crystal	symmetry	theory	CIELAB lightness L*	a*	b* coordinate in CIELAB colour space	chroma C*
CeRhPbH₂	P6₃/mmc, no. 194	r2SCAN meta-GGA	64	1	-9	9
Ta₅W₄	I4/mmm, no. 139	r2SCAN meta-GGA	78	0.00	2	2
La5Ru2Ga	I4/mcm	r2SCAN meta-GGA	83	0.00	3	3
Ba₃Pt₂Sn₄	C2/m, no. 12	r2SCAN meta-GGA	72	1	-1	1
Na5Sn2	R-3m	r2SCAN meta-GGA	75	-3	-12	12
YO	Fddd, no. 70	r2SCAN meta-GGA	64	7	25	26
YbCu₄Cd	F4̄3m, no. 216	r2SCAN meta-GGA	81	-3	2	4
Pd₅In₂Ga	Pbam, no. 55	r2SCAN meta-GGA	80	2	6	6